| Compound | Space group | System | Functional | Electronic specific heat coefficient Cel/T [mJ/(mol K²)] |
|---|---|---|---|---|
| TaNbC2 | Pmmn | - | PBEsol+DMFT | 2.988 |
| Ca2Co3Au | R-3m | - | PBEsol+DMFT | 147.36 |
| TaNiP | Pnma | - | PBEsol+DMFT | 0.861 |
| Hf2ZrMoC4 | Pmmm | on the lattice of Ti2ZrMoC4 | PBEsol+DMFT | 7.272 |